Simulation summary

According to r2SCAN+rVV10, SrTeSe2 (Pmn21) has a mean Bader charge (Sr) of 1.51 e, a mean Bader charge (Te) of 0.27 e and a mean Bader charge (Se) of -0.89 e.

According to r²SCAN, HfPd₈Ga₂ (C2/m) has a mean Bader charge (Hf) of 1.87 e, a mean Bader charge (Pd) of -0.40 e and a mean Bader charge (Ga) of 0.66 e.

At the r²SCAN level, Y2PtSi3 (Fmmm) shows a mean Bader charge (Y) of 1.75 e, a mean Bader charge (Pt) of -2.27 e and a mean Bader charge (Si) of -0.41 e.

At the r²SCAN level, Th₂Re₂Si₂C (C2/m) shows a mean Bader charge (Th) of 1.77 e, a mean Bader charge (Re) of -0.58 e, a mean Bader charge (Si) of -0.44 e and a mean Bader charge (C) of -1.50 e.

At the r2SCAN+rVV10 level, K₂Ca₂USe₆ (C2/m) shows a mean Bader charge (K) of 0.81 e, a mean Bader charge (Ca) of 1.49 e, a mean Bader charge (U) of 2.02 e and a mean Bader charge (Se) of -1.10 e.

At the r²SCAN level, Ti6InSn (Amm2) shows a mean Bader charge (Ti) of 0.55 e, a mean Bader charge (In) of -1.53 e and a mean Bader charge (Sn) of -1.76 e.

At the r²SCAN level, ZrSbSe (Immm) shows a mean Bader charge (Zr) of 1.75 e, a mean Bader charge (Sb) of -0.68 e and a mean Bader charge (Se) of -1.07 e.

According to r²SCAN, NaLaGa4 (P-6m2) has a mean Bader charge (Na) of 0.80 e, a mean Bader charge (La) of 1.35 e and a mean Bader charge (Ga) of -0.54 e.

According to r2SCAN+rVV10, C₁₂H₁₆OSe₂ (P1̄) has a mean Bader charge (C) of 0.01 e, a mean Bader charge (H) of 0.05 e, a mean Bader charge (O) of -1.14 e and a mean Bader charge (Se) of 0.11 e.

At the r²SCAN level, Y₅ZrP₆ (C2/m) shows a mean Bader charge (Y) of 1.83 e, a mean Bader charge (Zr) of 1.90 e and a mean Bader charge (P) of -1.84 e.

At the r²SCAN level, BaPdWO₆ (P312) shows a mean Bader charge (Ba) of 1.72 e, a mean Bader charge (Pd) of 1.52 e, a mean Bader charge (W) of 3.12 e and a mean Bader charge (O) of -1.06 e.

At the r²SCAN level, Cu2MgSiSe2S2 (Fmm2) shows a mean Bader charge (Cu) of 0.47 e, a mean Bader charge (Mg) of 1.67 e, a mean Bader charge (Si) of 2.40 e, a mean Bader charge (Se) of -1.17 e and a mean Bader charge (S) of -1.33 e.

At the r2SCAN+rVV10 level, TaV2Se4S2 (P3m1) shows a mean Bader charge (Ta) of 1.86 e, a mean Bader charge (V) of 1.36 e, a mean Bader charge (Se) of -0.67 e and a mean Bader charge (S) of -0.94 e.

According to r²SCAN, Gd₇O₁₂ (R3̄) has a mean Bader charge (Gd) of 2.17 e and a mean Bader charge (O) of -1.27 e.

At the r²SCAN level, TaPt3Zn2 (P4/mmm) shows a mean Bader charge (Ta) of 1.29 e, a mean Bader charge (Pt) of -0.84 e and a mean Bader charge (Zn) of 0.62 e.

At the r2SCAN+rVV10 level, SrLaY2Se4 (P2/m) shows a mean Bader charge (Sr) of 1.39 e, a mean Bader charge (La) of 1.48 e, a mean Bader charge (Y) of 1.75 e and a mean Bader charge (Se) of -1.59 e.

At the r²SCAN level, YPt₂Al₂ (P4/nmm) shows a mean Bader charge (Y) of 1.82 e, a mean Bader charge (Pt) of -2.78 e and a mean Bader charge (Al) of 1.87 e.

At the r²SCAN level, Nb₆MoRh (Pm3̄) shows a mean Bader charge (Nb) of 0.47 e, a mean Bader charge (Mo) of -1.05 e and a mean Bader charge (Rh) of -1.79 e.

At the r²SCAN level, La2Ru2Zn15 (R-3m) shows a mean Bader charge (La) of 1.41 e, a mean Bader charge (Ru) of -0.56 e and a mean Bader charge (Zn) of -0.11 e.

According to r²SCAN, Sc5MgCu4 (P4/mmm) has a mean Bader charge (Sc) of 1.39 e, a mean Bader charge (Mg) of -0.27 e and a mean Bader charge (Cu) of -1.67 e.

According to r²SCAN, Ca₃(SeO₄)(TeO₃)₂ (P2₁) has a mean Bader charge (Ca) of 1.65 e, a mean Bader charge (Te) of 2.34 e, a mean Bader charge (Se) of 2.99 e and a mean Bader charge (O) of -1.26 e.

According to r²SCAN, La₂NiIrGe₄ (Amm2) has a mean Bader charge (La) of 1.55 e, a mean Bader charge (Ni) of -0.47 e, a mean Bader charge (Ir) of -1.26 e and a mean Bader charge (Ge) of -0.34 e.

According to r²SCAN, HfCu₄Zn₅ (P4/mmm) has a mean Bader charge (Hf) of 0.98 e, a mean Bader charge (Cu) of -0.18 e and a mean Bader charge (Zn) of -0.05 e.

According to r²SCAN, Sr₂PdPt₃Ga₄ (P4̄m2) has a mean Bader charge (Sr) of 1.44 e, a mean Bader charge (Pd) of -0.62 e, a mean Bader charge (Pt) of -1.34 e and a mean Bader charge (Ga) of 0.44 e.

At the r2SCAN+rVV10 level, K2AgIrBr6 (R-3) shows a mean Bader charge (K) of 0.86 e, a mean Bader charge (Ag) of 0.57 e, a mean Bader charge (Ir) of 0.68 e and a mean Bader charge (Br) of -0.49 e.

According to r²SCAN, ScHfFeCo (P4mm) has a mean Bader charge (Sc) of 1.44 e, a mean Bader charge (Hf) of 1.30 e, a mean Bader charge (Fe) of -1.37 e and a mean Bader charge (Co) of -1.37 e.

According to r²SCAN, Rb3AgF6 (P21/c) has a mean Bader charge (Rb) of 0.91 e, a mean Bader charge (Ag) of 1.57 e and a mean Bader charge (F) of -0.72 e.

At the r2SCAN+U level, AmV(PO₄)₂ (C2/m) shows a mean Bader charge (Am) of 2.26 e, a mean Bader charge (V) of 2.06 e, a mean Bader charge (P) of 3.88 e and a mean Bader charge (O) of -1.51 e.

At the r²SCAN level, YAuO₃ (P2₁/m) shows a mean Bader charge (Y) of 2.25 e, a mean Bader charge (Au) of 1.13 e and a mean Bader charge (O) of -1.13 e.

According to r²SCAN, CsNaTcF₆ (P3̄1c) has a mean Bader charge (Cs) of 0.96 e, a mean Bader charge (Na) of 0.91 e, a mean Bader charge (Tc) of 2.41 e and a mean Bader charge (F) of -0.71 e.

According to r2SCAN+rVV10, α-tin(II) oxide has a mean Bader charge (Sn) of 1.33 e and a mean Bader charge (O) of -1.33 e.

At the r²SCAN level, ErCuS₂ (Pnma) shows a mean Bader charge (Er) of 1.96 e, a mean Bader charge (Cu) of 0.49 e and a mean Bader charge (S) of -1.22 e.